DFT results

PBEsol+DMFT run on trigonal MoSe6SnZr (P3m1) finished: coefficient of the T-linear term in the electronic heat capacity = 5.490 mJ/(mol K²)
PBEsol+DMFT run on TiW2NbO8 (Imm2), (010) surface, 3.4 Å film finished: coefficient of the T-linear term in the electronic heat capacity = 24.78 mJ/(mol K²)
r2SCAN run on hexagonal BO9Sm3W (P63) finished: molar heat capacity at constant volume at 50 K = 45 J/(mol K), molar heat capacity at constant volume at 100 K = 113 J/(mol K), molar heat capacity at constant volume at 200 K = 203 J/(mol K), molar heat capacity at constant volume at 298 K = 253 J/(mol K), molar heat capacity at constant volume at 600 K = 315 J/(mol K), molar heat capacity at constant volume at 1000 K = 335 J/(mol K)
PBEsol+DMFT run on La2Rh4Si4ON (P4/mmm), 1 + 1 superlattice finished: coefficient of the T-linear term in the electronic heat capacity = 9.20 mJ/(mol K²)
r2SCAN run on cubic AlCuIrSc (F-43m) finished: E_hull = 70 meV atom⁻¹, cohesive energy = 5.38 eV atom⁻¹, DOS at the Fermi level = 0.53 per eV per atom, Sommerfeld parameter γ from the bare DOS at E_F = 5.00 mJ/(mol K²), theoretical density = 9.12 g/cm^3, E_form (SOC) = -0.715 eV atom⁻¹
PBEsol+DMFT run on WMn2Si (Fm-3m), (110) surface, 4.1 Å film finished: coefficient of the T-linear term in the electronic heat capacity = 35.508 mJ/(mol K²)
r2SCAN run on MgTi2Ir3 (P4/mmm) finished: E_hull = 35 meV atom⁻¹, cohesive energy = 6.27 eV atom⁻¹, DOS at the Fermi level = 0.51 per eV per atom, Sommerfeld parameter γ from the bare DOS at E_F = 7.20 mJ/(mol K²), theoretical density = 12.87 g/cm^3, E_form (SOC) = -0.843 eV atom⁻¹
PET-OMat, harmonic, on a structure that the potential relaxed and DFT didn't run on orthorhombic GdHfLiO4 (Pnma) finished: edge ratio ν_high/ν_low of the lowest-lying vibrational band gap predicted by an ML potential (1 for a gapless spectrum) = 1, E_ZP (ML potential) = 62.0 meV atom⁻¹, vibrational entropy at 298 K from a machine-learning potential = 142.8 J/(mol K)
r2SCAN run on orthorhombic Ni2Si (Cmcm) finished: E_hull = 91 meV atom⁻¹, cohesive energy = 5.10 eV atom⁻¹, DOS at the Fermi level = 0.55 per eV per atom, Sommerfeld parameter γ from the bare DOS at E_F = 3.93 mJ/(mol K²), theoretical density = 7.58 g/cm^3 [experimental value: Ni2Si (orthorhombic, Pnma): density 7.23 g/cm³]
r2SCAN run on hexagonal CaOSZn (P63mc) finished: phonon entropy at 50 K = 8.0 J/(mol K), phonon entropy at 100 K = 29.2 J/(mol K), phonon entropy at 200 K = 71.2 J/(mol K), phonon entropy at 298 K = 103.6 J/(mol K), phonon entropy at 600 K = 168.0 J/(mol K), phonon entropy at 1000 K = 217.6 J/(mol K)
PBEsol+DMFT run on MgTi2O4 (Fd-3m) finished: coefficient of the T-linear term in the electronic heat capacity = 20.237 mJ/(mol K²)
r2SCAN run on hexagonal La3Pb3PdPt2 (P-62m) finished: E_hull = 0.0 meV atom⁻¹, cohesive energy = 4.95 eV atom⁻¹, DOS at the Fermi level = 0.42 per eV per atom, Sommerfeld parameter γ from the bare DOS at E_F = 8.82 mJ/(mol K²), theoretical density = 11.32 g/cm^3, E_form (SOC) = -0.965 eV atom⁻¹
PBEsol+DMFT run on hexagonal AsC2V4Zn (P-6m2) finished: coefficient of the T-linear term in the electronic heat capacity = 10.880 mJ/(mol K²)
r2SCAN run on monoclinic O6Sb2W (P21) finished: molar heat capacity at constant volume at 50 K = 36.0 J/(mol K), molar heat capacity at constant volume at 100 K = 81.9 J/(mol K), molar heat capacity at constant volume at 200 K = 141.3 J/(mol K), molar heat capacity at constant volume at 298 K = 172.8 J/(mol K), molar heat capacity at constant volume at 600 K = 207.9 J/(mol K), molar heat capacity at constant volume at 1000 K = 217.8 J/(mol K)
r2SCAN run on orthorhombic PTiY (Pnma) finished: E_hull = 66 meV atom⁻¹, cohesive energy = 5.25 eV atom⁻¹, DOS at the Fermi level = 0.13 per eV per atom, Sommerfeld parameter γ from the bare DOS at E_F = 0.93 mJ/(mol K²), theoretical density = 4.88 g/cm^3
harmonic phonons (r²SCAN, with PBEsol+U's Born charges) run on Cu2InO4 (I41/a) finished: r2SCAN ratio of the top to the bottom of the first phonon gap (1 if gapless) = 1, DFT-r2SCAN zero point energy = 65.4 meV atom⁻¹, harmonic vibrational entropy at 298 K from r2SCAN = 133.7 J/(mol K), molar heat capacity at constant volume at 298 K (harmonic, r²SCAN) = 134.4 J/(mol K)